{"formula": "PtSb2", "sg": "Pnnm", "xc": "r²SCAN", "unit cell volume (Z = 2) [Å³]": 142.9, "volume per atom [Å³]": 23.82}
{"formula": "NbAl", "sg": "P4/mmm, no. 123", "xc": "HSE06", "conventional cell volume (Z = 1) [Å³]": 33.10}
{"formula": "gadolinium titanium tantalate", "sg": "P21/c, no. 14", "xc": "r²SCAN", "unit cell volume (Z = 4) [Å³]": 429.1}
{"formula": "RhMo2Te4", "sg": "P-1, no. 2", "xc": "r2SCAN+rVV10", "cell volume (Z = 2) [Å³]": 351.0}
{"formula": "NbCo", "sg": "Pnma, no. 62", "xc": "HSE06", "unit cell volume [Å³]": 219.1, "number of formula units Z": 8}
{"formula": "yttrium cyanamide", "sg": "R-3c, no. 167", "xc": "HSE06", "cell volume V (hexagonal axes) [Å³]": 1072, "number of atoms in the cell": 66}
{"formula": "Ba4CuN3", "sg": "P21/c, no. 14", "xc": "r2SCAN+rVV10", "unit cell volume (16 atoms) [Å³]": 391.8, "volume per atom [Å³]": 24.49}
{"formula": "BaZnGe", "sg": "P4/nmm, no. 129", "xc": "LDA", "volume of the conventional unit cell [Å³]": 147.6, "number of formula units Z": 2}
{"formula": "Ba6As3P", "sg": "Cm, no. 8", "xc": "PBEsol", "volume of the unit cell (20 atoms) [Å³]": 724.7}
{"formula": "NbVBr6", "sg": "I4/mmm", "xc": "HSE06", "cell volume V (16 atoms) [Å³]": 564.9}
{"formula": "MnCu2Pt2Pd4", "sg": "Imm2, no. 44", "xc": "PET-OMat-S (machine-learned potential)", "unit cell volume [Å³]": 261.3, "number of formula units Z": 2, "volume per atom [Å³]": 14.52}
{"formula": "Sc4Rh3Sn", "sg": "P4/mmm, no. 123", "xc": "r²SCAN", "volume of the conventional unit cell (Z = 1) [Å³]": 145.3, "volume per atom [Å³]": 18.16}
{"formula": "FeHfNS2", "sg": "P3m1, no. 156", "xc": "r2SCAN+rVV10", "unit cell volume [Å³]": 86.85, "number of atoms in the cell": 5}
{"formula": "YAlSe3", "sg": "P3m1, no. 156", "xc": "LDA", "volume of the unit cell (Z = 1) [Å³]": 126.8}
{"formula": "NiAg5In4", "sg": "C2/m, no. 12", "xc": "r²SCAN", "volume of the unit cell [Å³]": 411.1, "number of formula units Z": 2}
{"formula": "Pb2SnHgS4", "sg": "P2/m, no. 10", "xc": "MACE-MPA-0 (machine-learned potential)", "cell volume (8 atoms) [Å³]": 200.5}